EAM (force field) gives CoNi3 (I4/mmm) a unit cell volume (8 atoms) of 87.69 Å³ and a volume per atom of 10.96 Å³. GGA-PBEsol gives trigonal Ta2NbTi3C3 (P3m1, trigonal) a unit cell volume of 118.5 Å³ and a number of atoms in the cell of 9.